Simulation summary

Formula; Symmetry; Functional; Result
Pm-3m BaZrO3(100) on Fd-3m Si(100); -; r2SCAN+rVV10; "minimum interfacial distance 1.70 Å; interface dipole -1.87 eV"
Rh₂Ni₄In₂BC; I4/mmm; GGA-PBEsol; lowest zone-centre optic mode frequency (negative when imaginary) 21.64 cm-1